* Ca4Sb2Te (space group I-42d): r2SCAN+rVV10 volume of the conventional unit cell 842.0 Å³, number of atoms in the cell 28
* MgO (space group Pm-3n): DFT (r2SCAN) volume of the conventional unit cell (12 atoms) 172.6 Å³, volume per atom 14.38 Å³